When Ga$_{3}$P$_{2}$As (P3m1, trigonal) is calculated with GFN1-xTB (tight binding), the cell volume V (Z = 1) is 137.8 Å³.
When intermetallic RuNi$_{2}$Al$_{3}$ (P-3m1, trigonal) is calculated with HSE03, the unit cell volume (6 atoms) is 73.68 Å³.